When AgCoAs4 (P2_1/c, monoclinic) is calculated with GGA-PBE, the unit cell volume is 216.9 Å³ and the number of formula units Z is 2.

When SnRb2I6 (Fm-3m, cubic) is calculated with GGA-PBEsol, the conventional cell volume is 1506 Å³, the number of atoms in the cell is 36 and the volume per atom is 41.84 Å³.

We ran GGA-PBEsol on ScY2Zn (P4/mmm, tetragonal) and found that its conventional cell volume is 98.68 Å³ and its number of atoms in the cell is 4.

When Sn2TiHfS8 (C2/m, monoclinic) is calculated with r²SCAN, the unit-cell volume is 545.1 Å³ and the number of atoms in the cell is 24.

We ran GGA-PBE on Cr3O8B2 (P-1, triclinic) and found that its unit-cell volume (13 atoms) is 118.2 Å³.

We ran r²SCAN+U on Fe2MgCu3O8 (C2/m, monoclinic) and found that its unit cell volume (Z = 2) is 288.4 Å³.

When TiPtSn (P63/mmc) is calculated with LAK, the unit cell volume (6 atoms) is 108.1 Å³.

We ran PET-MAD-S 1.6 (machine-learned potential) on InB3AsSb3 (P3m1, trigonal) and found that its volume of the unit cell (Z = 1) is 167.7 Å³.

When Al2PCl (Pmn2_1, orthorhombic) is calculated with RPBE+D3, the unit-cell volume (Z = 2) is 202.3 Å³.

We ran r²SCAN on SnMnNa2Se4 (I-4, tetragonal) and found that its unit cell volume is 466.8 Å³ and its number of formula units Z is 2.

We ran r²SCAN on Zn3Ag2O4 (R-3m, rhombohedral) and found that its unit cell volume (hexagonal axes) is 778.7 Å³ and its number of atoms in the cell is 54.

When Al8Co4RhIr3 (P4/mmm, tetragonal) is calculated with BEEF-vdW, the volume of the conventional unit cell is 205.1 Å³ and the number of atoms in the cell is 16.

When ErPrNa2Se4 (P2/m, monoclinic) is calculated with r²SCAN+rVV10, the unit-cell volume (8 atoms) is 207.8 Å³ and the volume per atom is 25.97 Å³.

When SnSi4CGe4 (Imm2, orthorhombic) is calculated with PET-OMAD-S (machine-learned potential), the unit cell volume is 397.7 Å³, the number of formula units Z is 2 and the volume per atom is 19.89 Å³.

We ran PET-OMat-S (machine-learned potential) on SnZnCs2I6 (P4/m, tetragonal) and found that its volume of the unit cell is 440.2 Å³ and its number of formula units Z is 1.

When GaAlNiY (Cmc2_1, orthorhombic) is calculated with r²SCAN+rVV10, the conventional cell volume is 276.0 Å³ and the number of atoms in the cell is 16.

We ran GGA-PBEsol on LiNa4F5 (R-3m, rhombohedral) and found that its cell volume V (hexagonal axes) is 345.0 Å³ and its number of atoms in the cell is 30.

We ran MACE-MPA-0 (machine-learned potential) on Mg2PdCu3 (R-3m) and found that its unit cell volume (hexagonal axes) is 273.8 Å³, its number of atoms in the cell is 18 and its volume per atom is 15.21 Å³.

We ran r²SCAN on Ge7C (Amm2, orthorhombic) and found that its unit cell volume (Z = 2) is 337.0 Å³ and its volume per atom is 21.06 Å³.

We ran AM05 on TaPO (P2_1/c, monoclinic) and found that its unit cell volume is 167.2 Å³, its number of formula units Z is 4 and its volume per atom is 13.93 Å³.

When AuK2Cl4 (P4/mmm, tetragonal) is calculated with r²SCAN+rVV10, the cell volume is 202.0 Å³, the number of atoms in the cell is 7 and the volume per atom is 28.85 Å³.

We ran r²SCAN on BeGd2SiO6 (R-3, rhombohedral) and found that its volume of the unit cell (hexagonal axes) is 284.4 Å³ and its number of formula units Z is 3.

We ran MACE-MPA-0 (machine-learned potential) on AlFe3 (Fm-3m, cubic) and found that its volume of the conventional unit cell is 193.0 Å³ and its number of formula units Z is 4.

We ran PET-OMat-S (machine-learned potential) on Sn6TeSe3S4 (P1, triclinic) and found that its unit cell volume (14 atoms) is 403.1 Å³.